When NaCdSb (Pnma, orthorhombic) is calculated with r²SCAN, the density is 5.29 g/cm³ and the cohesive energy is 2.01 eV/atom.
We ran r²SCAN on Ni3Si (Pm-3m) (-2.4% uniaxial strain along [110]) and found that its computed band gap is 0.00 eV. When unstrained Ni3Si (Pm-3m) is measured, the band gap is 0 eV (metallic, no gap).
We ran r²SCAN on WPt (P4/mmm, tetragonal) and found that its volume is 15.3 Å³ per atom.
When GdGaAl (P6₃/mmc, hexagonal) is calculated with r²SCAN, the density is 6.43 g/cm³, the energy above competing phases is 31 meV/atom, the cohesive energy is 4.11 eV/atom and the states at Fermi level is 0.41 per eV per atom.
When Os₂WTe₃ (P4/mmm, tetragonal) is calculated with r²SCAN, the formation energy is 1.48 eV per atom.
When the (111) L12 Mg₃Sn surface (12.8 Å thin film) is calculated with PBEsol (remark: doubtful), the density of states within about 0.2 eV of the Fermi level is 0.360 states/eV per atom.
We ran r²SCAN on Rb₂LiTlF₆ (Fm3̄m, cubic) and found that its density is 5.38 g/cm³ and its cohesive energy is 3.74 eV/atom.
We ran r²SCAN on MgZn2-type ScRu₂ and found that its density is 8.48 g/cm³, its energy above competing phases is -32 meV/atom, its cohesive energy is 5.94 eV/atom and its states at Fermi level is 1.01 per eV per atom.
We ran MS2 on 3C-silicon carbide (F4̄3m, cubic) (-1.2% axial strain in the [110] direction) and found that its mean electron effective mass is 0.29 electron masses. As measured, unstrained SiC (zincblende, F-43m) has an electron mass of 0.31 m_e.
When LuIr₂GeSi (P4/nmm, tetragonal) is calculated with PBE, the net magnetic moment is 0.00 μB per atom.
We ran a calculation of effective masses (r2SCAN on HSE06's structure, without spin-orbit coupling) on Na₂AgAs (Cmcm, orthorhombic) and found that its hole mass in the lightest direction is 0.53 mₑ, its hole mass in the heaviest direction is 1.66 mₑ, its holes' distance to the next band at their edge is 0.48 eV, its electrons' least distance to the next band, among the states near their edge is 0.07 eV, its holes' least distance to the next band, among the states near their edge is 0.16 eV and its mean mass of the heavier carrier in r2SCAN is 0.71 mₑ.
When CoFeO₂ (I4₁/amd, tetragonal) is calculated with r2SCAN+U, the density is 6.08 g/cm³ and the energy above competing phases is 83 meV/atom.